Simulation summary

According to HSE06 + SOC, n-type conduction in monoclinic SrGa₂As₂ [P2/m] has a largest ratio of power factor to scattering time at 300 K of 11 ×10¹⁰ W/(m K² s), a largest ratio of power factor to scattering time at 600 K of 33 ×10¹⁰ W/(m K² s) and a largest ratio of power factor to scattering time at 900 K of 55 ×10¹⁰ W/(m K² s).
According to r2SCAN + SOC, holes in triclinic Sr₃Ga₄O₉ [P-1] (remark: The holes are so heavy that they may hop rather than move in bands, which the calculation assumes) has a largest ratio of power factor to scattering time at 300 K of 2.7 ×10¹⁰ W/(m K² s), a largest ratio of power factor to scattering time at 600 K of 3.5 ×10¹⁰ W/(m K² s) and a largest ratio of power factor to scattering time at 900 K of 4.3 ×10¹⁰ W/(m K² s).
According to r2SCAN + SOC, n-type conduction in monoclinic CoSi₃P₃ [P2₁] has a largest ratio of power factor to scattering time at 300 K of 29 ×10¹⁰ W/(m K² s), a largest ratio of power factor to scattering time at 600 K of 49 ×10¹⁰ W/(m K² s) and a largest ratio of power factor to scattering time at 900 K of 58 ×10¹⁰ W/(m K² s).
According to r2SCAN + SOC, holes in monoclinic SbO₂F [Cc] (remark: The holes are so heavy that they may hop rather than move in bands, which the calculation assumes) has a largest ratio of power factor to scattering time at 300 K of 14 ×10¹⁰ W/(m K² s), a largest ratio of power factor to scattering time at 600 K of 19 ×10¹⁰ W/(m K² s) and a largest ratio of power factor to scattering time at 900 K of 18 ×10¹⁰ W/(m K² s).